DFT results

Formula, Symmetry, Theory, Result
tetragonal HgCu2SiTe4, "I-4, No. 82", r2SCAN+rVV10, unit cell volume (16 atoms) 441.9 Å³
rock-salt HfN, Fm-3m, r2SCAN meta-GGA, unit cell volume (Z = 4) 92.67 Å³
orthorhombic W2Pd2TiHf, "Imm2, No. 44", r2SCAN meta-GGA, unit cell volume (12 atoms) 204.3 Å³
Sr4Os6O19, I23, r2SCAN meta-GGA, unit cell volume 780.7 Å³; number of atoms in the cell 58; volume per atom 13.46 Å³
tetragonal Pd5Ca2P2, "P4/mmm, No. 123", r2SCAN meta-GGA, unit cell volume 150.0 Å³; number of formula units Z 1
tetragonal ZnAgMg2Ba, "I4mm, No. 107", SevenNet-l3i5 (machine-learned potential), unit cell volume 265.6 Å³; number of atoms in the cell 10
hexagonal Pb2SrCl6, "P-62m, No. 189", r2SCAN+rVV10, unit cell volume 224.9 Å³; number of atoms in the cell 9
orthorhombic Cr2BiGdO6, "Pmc2_1, No. 26", r2SCAN meta-GGA, unit cell volume 227.8 Å³; number of atoms in the cell 20
rhombohedral SnPbS2, "R-3m, No. 166", DFT-LDA, "unit cell volume (hexagonal axes, 12 atoms) 286.5 Å³"
monoclinic SbAs3Se6, "P2_1/m, No. 11", r2SCAN+rVV10, unit cell volume 513.2 Å³; number of formula units Z 2
NiRu3Cu8, P-3m1, GGA-PBEsol, unit cell volume 142.5 Å³; number of formula units Z 1
trigonal Zr2CP, "P-3m1, No. 164", GGA-PBEsol, unit cell volume (Z = 1) 61.10 Å³
orthorhombic AlNiTa, "Imma, No. 74", HSEsol, unit cell volume (12 atoms) 162.4 Å³
orthorhombic BiSbSe3, "Pnma, No. 62", GGA-PBE, unit cell volume (20 atoms) 606.3 Å³
triclinic TiTlNa2Cl6, "P1, No. 1", r2SCAN+U+rVV10, unit cell volume 258.9 Å³; number of atoms in the cell 10
orthorhombic Al3NbTi2, "Cmmm, No. 65", rev-vdW-DF2, unit cell volume 195.0 Å³; number of formula units Z 2; volume per atom 16.25 Å³